Computed values

Task: estimate the r2SCAN+rVV10 result for BaSrAu2As2 (space group P-3m1).
Answer: per-atom electron population of the occupied Ba(5p) states 6.0, occupied Ba 5p band centre relative to EF -14.10 eV, per-atom electron population of the occupied Au(5d) states 9.7, occupied Au 5d band centre relative to EF -5.23 eV, per-atom electron population of the occupied As(4s) states 1.8 and occupied As 4s band centre relative to EF -11.35 eV

Q: What does DFT-r2SCAN give for a random mixed crystal of Ti0.25Ta0.75Fe2 (space group P6_3/mmc)?
A: The formation energy from the elements is -0.1 eV per atom.

Task: estimate the derived from AMSET without the carriers' screening of phonons (r2SCAN's bands fitted to HSE06's, with spin-orbit coupling), and from the phonons' Boltzmann equation (r2SCAN) result for NaZnSnSb (space group P2_12_12_1) (temperature: 300).
Answer: ZT_max (p-type, T = 600 K, κph scaled from 300 K) 1.05

Q: What does r2SCAN + SOC give for conduction electrons in CoPSe (space group P2_1/c) (remark: The undoped crystal's own electrons and holes change the coefficient by 10 μV/K or more up to 10¹⁸ per cm³ at 300 K, up to 10¹⁹ at 600 K and up to 10²⁰ at 900 K, and the second set's often at heavier doping and lower temperature too. Those values, of which some even have their sign reversed, hang on the gap, and on giving electrons and holes the same relaxation time. r2SCAN usually makes a gap too narrow. HSE06 gives these bands a gap of 0.92 eV)?
A: The Seebeck coefficient at 600 K and a carrier concentration of 1e+18 cm⁻³ is 114 uV/K, the Seebeck coefficient at 600 K and a carrier concentration of 1e+19 cm⁻³ is -127 uV/K, the Seebeck coefficient at 600 K and a carrier concentration of 1e+20 cm⁻³ is -281 uV/K and the Seebeck coefficient at 600 K and a carrier concentration of 1e+21 cm⁻³ is -131 uV/K.